rubidium vanadium selenide RbVSe2 (Fddd, orthorhombic) by r²SCAN+rVV10 shifted to the HSE06 gap -> theoretical onset above band gap 0.00 eV, onset of direct absorption at 10 per μm 1.89 eV, direct absorption at 589 nm 30 per μm, efficiency of an ideal solar cell 0.5 μm thick by direct absorption 25.5 %
glassy Zn0.51Sn0.28Ga0.21O1.38 by r²SCAN+rVV10 (remark: a learned potential made the glass) -> electronic dielectric constant 4.09, static dielectric constant 13.9
titanium iridium bismuth antimonide Ti2Ir2BiSb (Pm, monoclinic) by DFT (r2SCAN) -> formation energy -0.75 eV/atom
Ba2VO3H (Immm, orthorhombic) by BEEF-vdW -> net magnetic moment 0.00 μB/atom
CaTeO3 (Pca21) by r²SCAN+rVV10 -> layer electron affinity 1.57 eV, layer thickness between outermost nuclei 4.33 Å, layer strain when freed 0.6 %, layer spacing in the crystal 6.45 Å, shortest contact between layers 2.79 Å
α-lead tin fluoride by r²SCAN+rVV10 -> theoretical least direct gap 3.79 eV, theoretical band gap with spin-orbit coupling 3.37 eV; vs measured: PbSnF4 (fluorite, Fm-3m): band gap 3.5 eV (quenched to room temperature)
LaCo2B2C (I4/mmm, tetragonal) by DFT (r2SCAN) -> colour CIELAB (L*) 80, colour CIELAB (a*) -2, colour CIELAB (b*) 4, colour CIELAB (C*) 5
La-Sc compound La7Sc (Fm-3m, cubic) by DFT (r2SCAN) -> states at the Fermi level per eV per atom of its element (La 5d) 1.09, states at the Fermi level per eV per atom of its element (La 4f) 0.14, states at the Fermi level per eV per atom of its element (Sc 3d) 1.60